Calculations on sodium on the zinc site in NaZnP (P4/nmm, #129) (defect formation energy minimized over growth conditions) with r2SCAN with HSE06 band edges yield a formation energy with Fermi level at valence band top (charge 0) of 1.03 eV and a formation energy with Fermi level at valence band top (charge -1) of 1.06 eV.
Calculations on interstitial H in CaSc2O4 (Cmcm) (in the growth that favours it most) with r2SCAN with HSE06 band edges yield a formation energy with Fermi level at valence band top (charge +1) of -1.99 eV and a formation energy with Fermi level at valence band top (charge -1) of 6.26 eV.
With r2SCAN with HSE06 band edges, we obtain for F on O's site in SrZrO3 (Pnma) (site 4c at 0.48 0.25 0.57, in the growth that favours it most) (remark: further charges may be stable) a formation energy with Fermi level at valence band top (charge +1) of -3.90 eV.
Calculations on copper incorporated on the magnesium sublattice in wurtzite-derived Mg₂PN₃ (defect formation energy minimized over growth conditions) with r2SCAN with HSE06 band edges yield a formation energy with Fermi level at valence band top (charge +1) of 1.71 eV, a formation energy with Fermi level at valence band top (charge 0) of 2.14 eV and a formation energy with Fermi level at valence band top (charge -1) of 3.93 eV.
Calculations on Zr on Y's site in Sr2YAlTe5 (Cmc21) (in the growth that favours it most) with r2SCAN+rVV10 with HSE06 band edges (remark: further charges may be stable) yield a formation energy with Fermi level at valence band top (charge +1) of -0.66 eV, a formation energy with Fermi level at valence band top (charge 0) of 0.50 eV and a formation energy with Fermi level at valence band top (charge -1) of 2.56 eV.
With r2SCAN with HSE06 band edges, we obtain for aluminum incorporated on the tin sublattice in magnesium tin nitride (I4̄2d, #122) (reservoirs: phases into which the host would decompose) (remark: further charges may be stable) a formation energy with Fermi level at valence band top (charge +1) of 3.02 eV, a formation energy with Fermi level at valence band top (charge 0) of 2.05 eV and a formation energy with Fermi level at valence band top (charge -1) of 2.76 eV.
With r2SCAN with HSE06 band edges, we obtain for magnesium incorporated on the gallium sublattice in CuCdGaS₃ (Cm, #8) (defect formation energy minimized over growth conditions) a formation energy with Fermi level at valence band top (charge 0) of 0.32 eV and a formation energy with Fermi level at valence band top (charge -1) of 0.84 eV.
With r2SCAN+rVV10 with HSE06 band edges, we obtain for aluminum incorporated on the titanium sublattice in Li₃TlTiS₄ (P4̄3m, #215) (defect formation energy minimized over growth conditions) (remark: further charges may be stable) a formation energy with Fermi level at valence band top (charge +1) of 0.16 eV, a formation energy with Fermi level at valence band top (charge 0) of 0.84 eV and a formation energy with Fermi level at valence band top (charge -1) of 2.08 eV.
With r2SCAN+rVV10 with HSE06 band edges, we obtain for the hydrogen interstitial in diyttrium tritelluride (R3̄m, #166) (defect formation energy minimized over growth conditions) a formation energy with Fermi level at valence band top (charge +1) of 0.87 eV and a formation energy with Fermi level at valence band top (charge -1) of 2.34 eV.
With r2SCAN with HSE06 band edges, we obtain for F on O's site in Na2S2O3 (P21/c) (site 4e at 0.16 0.7 0.12, in the growth that favours it most) a formation energy with Fermi level at valence band top (charge +1) of -0.06 eV, a formation energy with Fermi level at valence band top (charge 0) of 1.21 eV and a formation energy with Fermi level at valence band top (charge -1) of 4.16 eV.
Calculations on sulfur incorporated on the oxygen sublattice in Pr₂(HPO₃)₃·H₂O (P2₁/c, #14) (4e site (0.19, 0.67, 0.64), in equilibrium with the decomposition products of the host) with r2SCAN with HSE06 band edges (remark: further charges may be stable) yield a formation energy with Fermi level at valence band top (charge +2) of -1.92 eV, a formation energy with Fermi level at valence band top (charge +1) of -0.60 eV and a formation energy with Fermi level at valence band top (charge 0) of 0.62 eV.
Calculations on carbon incorporated on the oxygen sublattice in Cu₂MgO₄ (I4₁/a, #88) (reservoirs: phases into which the host would decompose) with r2SCAN with HSE06 band edges (remark: further charges may be stable) yield a formation energy with Fermi level at valence band top (charge +3) of 4.22 eV, a formation energy with Fermi level at valence band top (charge +2) of 5.41 eV and a formation energy with Fermi level at valence band top (charge +1) of 6.53 eV.
Calculations on zinc on the indium site in Cu₂ZnIn₂S₅ (Cm, #8) (Wyckoff 2a (0.8, 0, 0.82), at the chemical potential limit that most favors the defect) with r2SCAN with HSE06 band edges yield a formation energy with Fermi level at valence band top (charge 0) of 0.38 eV and a formation energy with Fermi level at valence band top (charge -1) of 0.46 eV.
With r2SCAN with HSE06 band edges, we obtain for C on P's site in MgBeSi2P4 (I-4) (in the growth that favours it most) (remark: further charges may be stable) a formation energy with Fermi level at valence band top (charge +1) of 2.79 eV, a formation energy with Fermi level at valence band top (charge 0) of 2.77 eV and a formation energy with Fermi level at valence band top (charge -1) of 3.03 eV.
With r2SCAN with HSE06 band edges, we obtain for gallium on the lutetium site in LuGG garnet (defect formation energy minimized over growth conditions) (remark: further charges may be stable) a formation energy with Fermi level at valence band top (charge +1) of 0.75 eV, a formation energy with Fermi level at valence band top (charge 0) of 1.75 eV, a formation energy with Fermi level at valence band top (charge -1) of 6.53 eV and a formation energy with Fermi level at valence band top (charge -2) of 11.03 eV.
Calculations on N on O's site in Sr2O(CN2) (R-3m) (in the growth that favours it most) with r2SCAN with HSE06 band edges yield a formation energy with Fermi level at valence band top (charge -1) of 3.21 eV.
With r2SCAN with HSE06 band edges, we obtain for selenium on the sulfur site in Mg₂SeS (P3m1, #156) (defect formation energy minimized over growth conditions) (remark: Its formation energy is below zero at every Fermi level, so either the crystal takes up this defect in bulk, or a competing phase that would limit it isn't listed) a formation energy with Fermi level at valence band top (charge +2) of 0.42 eV, a formation energy with Fermi level at valence band top (charge +1) of -0.44 eV and a formation energy with Fermi level at valence band top (charge 0) of -0.11 eV.
With r2SCAN+rVV10 with HSE06 band edges, we obtain for interstitial selenium in Ga₅As₃Se₃ (Pmm2, #25) (defect formation energy minimized over growth conditions) (remark: further charges may be stable) a formation energy with Fermi level at valence band top (charge 0) of 1.86 eV, a formation energy with Fermi level at valence band top (charge -1) of 4.04 eV and a formation energy with Fermi level at valence band top (charge -2) of 5.11 eV.
Calculations on interstitial thulium in LaTmO₃ (Pnma, #62) (defect formation energy minimized over growth conditions) with r2SCAN with HSE06 band edges yield a formation energy with Fermi level at valence band top (charge -3) of 22.80 eV.
Calculations on barium incorporated on the potassium sublattice in K₂Au₂SnS₄ (P1̄, #2) (2i site at (0.21, 0.19, 0.58), under the growth conditions most favorable for the defect) with r2SCAN+rVV10 with HSE06 band edges yield a formation energy with Fermi level at valence band top (charge +1) of -0.81 eV and a formation energy with Fermi level at valence band top (charge -1) of 3.58 eV.
Calculations on interstitial tellurium in MgCd₄Te₅ (I4̄m2, #119) (defect formation energy minimized over growth conditions) with r2SCAN+rVV10 with HSE06 band edges yield a formation energy with Fermi level at valence band top (charge +2) of 1.41 eV, a formation energy with Fermi level at valence band top (charge +1) of 1.48 eV, a formation energy with Fermi level at valence band top (charge 0) of 1.93 eV, a formation energy with Fermi level at valence band top (charge -1) of 4.09 eV and a formation energy with Fermi level at valence band top (charge -2) of 6.32 eV.
With r2SCAN with HSE06 band edges, we obtain for aluminum incorporated on the hafnium sublattice in RbLiHfS₃ (Cmcm, #63) (defect formation energy minimized over growth conditions) a formation energy with Fermi level at valence band top (charge +1) of 1.45 eV, a formation energy with Fermi level at valence band top (charge 0) of 1.95 eV and a formation energy with Fermi level at valence band top (charge -1) of 2.65 eV.
Calculations on Cu on Ge's site in Cu2GeS3 (Imm2) (in the growth that favours it most) with r2SCAN with HSE06 band edges yield a formation energy with Fermi level at valence band top (charge -2) of 2.37 eV.
Calculations on aluminum incorporated on the zinc sublattice in HgZn₂Se₃ (Cc, #9) (Wyckoff 4a (0.0, 0.42, 0.0), at the chemical potential limit that most favors the defect) with r2SCAN+rVV10 with HSE06 band edges yield a formation energy with Fermi level at valence band top (charge +1) of -0.84 eV and a formation energy with Fermi level at valence band top (charge 0) of 0.58 eV.